## Sc3Te in P4/mmm, #123
r2SCAN results
product of resistivity and electron mean free path along the least favourable axis: 23.9 ×10⁻¹⁶ Ω m²
charge-current spin polarization Pj: 9 %